rhombohedral NaZr3N4 (R-3m) by r²SCAN => ΔEf -1.67 eV atom⁻¹
VWRhPt (Pmmm) by PET-OMat-S (machine-learned potential) => ΔEf -0.35 eV atom⁻¹
tetragonal NiCl2F2 (P4/mbm) by r²SCAN+U+rVV10 => ΔEf -1.08 eV atom⁻¹
trigonal Zn3Be3Se5Te (P3m1) by LDA (remark: doubtful: it includes the strain energy of another functional's geometry) => ΔEf -0.62 eV atom⁻¹
monoclinic Cu2MnSnTe3S (Cm) by r²SCAN+rVV10 => ΔEf -0.32 eV atom⁻¹
rhombohedral K3CuS2 (R-3c) by r²SCAN+rVV10 => ΔEf -1.08 eV atom⁻¹
trigonal Ta2WSi3C6 (P3m1) by PBEsol => ΔEf 0.06 eV atom⁻¹
Ti4VIn3 (P4/mmm) by r²SCAN => ΔEf -0.19 eV atom⁻¹
rhombohedral Sr2V(BO3)2 (R-3m) by r²SCAN+U => ΔEf -2.93 eV atom⁻¹
cubic ordered Hg0.75Cd0.25Te (P-43m) by HSE06+D3 => ΔEf -0.26 eV atom⁻¹
trigonal ordered AlTe0.5Se0.5 (P3m1) by PBEsol+D3 => ΔEf -0.44 eV atom⁻¹
orthorhombic In8TeSeS2 (Pmm2), SL with (m, n) = (2, 2) by HSE06 => ΔEf -0.28 eV atom⁻¹